Computed values

When hexagonal Na₃LaMn₃O₃(AsO₄)₃ [P6₃/m] is calculated with DFT-HSE06, the sizes of the largest moments within atomic spheres (Mn) is 3.33 μB.